SrAgPtSi2 [#119]; r2SCAN+SOC; volume of the unit cell (Z = 2) 190.8 Å³; volume per atom 19.08 Å³
Nb2Mn2Co4Sb3As [C2]; r2SCAN; volume of the unit cell 398.4 Å³; number of atoms in the cell 24